Computed values

* Ba2ZnGe2O7 (P-421m), point defect N_O, site 2c at 0 0.5 0.84, in the growth that favours it most: r2SCAN with HSE06 band edges formation energy with Fermi level in mid gap 2.49 eV
* GeO2(100) (P42/mnm)/InS(010) (Pnnm): r2SCAN+rVV10 work of separation 1.10 J/m², shortest distance across 2.12 Å, interface dipole 0.51 eV
* ordered In0.25Ga0.5Al0.25As0.5P0.5 (P2): vdW-DF3-opt1 calculated band gap 0.75 eV
* chalcopyrite CdGeP2 (I-42d), point defect Sb_Ge: hybrid DFT (HSE06) transition level above valence band (+1/0) 1.54 eV, transition level below conduction band (+1/0) 0.13 eV, transition level above valence band (0/-1) 1.60 eV, transition level below conduction band (0/-1) 0.07 eV
* CrRh5Zn2 (I4/mmm): r2SCAN + SOC spin magnetisation 0.20 T
* AgPbPuO5 (C2/c): DFT (r2SCAN) electron density of states mass 7.5 m_e, effective density of conduction states at 300 K 5.2e+20 per cm³, distance to the next conduction band of its spin 0.03 eV, hole mass 3.1 m_e, hole density of states mass 5.8 m_e, effective density of valence states at 300 K 3.5e+20 per cm³
* Ni2MnAl (Fm-3m): DFT (r2SCAN) mean phonon frequency (Ni) 186 cm-1, mean phonon frequency (Mn) 222 cm-1, mean phonon frequency (Al) 295 cm-1
* Zn3TeS2 (Cc): r2SCAN shifted to the HSE06 gap refractive index at long wavelengths 2.47, electronic permittivity 6.09, refractive index at 589 nm 2.62, birefringence at long wavelengths 0.007, birefringence at 589 nm 0.017, onset of direct absorption at 1 per μm 2.74 eV
* MnTcO4 (I41md): DFT (r2SCAN) largest atomic moment 2.48 μB, magnetisation 0.00 T, size of the spin polarisation at Fermi level 0.00 %
* wurtzite ZnO, Al_Zn–Mg_Zn center: hybrid DFT (HSE06) net spin moment (charge +1) 0 μB
* CsNaHgTe2 (I-4m2): r2SCAN+rVV10 quadrupole coupling size (Na) 0.636 MHz, highest NQR line (Na) 0.318 MHz, field gradient Vzz (Te) -38.3 ×10²¹ V/m², field gradient's asymmetry (Te) 0.65
* IrRh3 (P-6m2): rSCAN (remark: doubtful: it includes the strain energy of another functional's geometry) energy of formation 0.04 eV/atom
* PrFeGe2O7 (P21/c): r2SCAN+U shear modulus 57.4 GPa, Young's modulus 152 GPa, Poisson ratio 0.32, density 5.37 g/cm³, hydrostatic bulk modulus 138 GPa, universal anisotropy index 0.65
* SrNH (Pnma), point defect Li_Sr, in the growth that favours it most: r2SCAN with HSE06 band edges (remark: further charges may be stable) formation energy with Fermi level in mid gap 0.95 eV
* MnTeSe (F-43m): DFT (r2SCAN) electrons per atom (filled shells, Mn 3d) 5.4, band centre from the Fermi level (filled shells, Mn 3d) -3.61 eV, electrons per atom (filled shells, Te 5s) 1.9, band centre from the Fermi level (filled shells, Te 5s) -11.52 eV, electrons per atom (filled shells, Te 5p) 4.3, band centre from the Fermi level (filled shells, Te 5p) -3.14 eV
* Ca5Sn2As6 (Pbam), point defect As_i, in the growth that favours it most: r2SCAN+rVV10 with HSE06 band edges formation energy with Fermi level at valence band top (charge +1) 1.58 eV, formation energy with Fermi level at valence band top (charge 0) 1.50 eV, formation energy with Fermi level at valence band top (charge -1) 1.63 eV